DFT results

## Hf2NbNi4Ge4 in Immm
HSE06 hybrid DFT results
unit cell volume: 317.1 Å³
number of formula units Z: 2
volume per atom: 14.41 Å³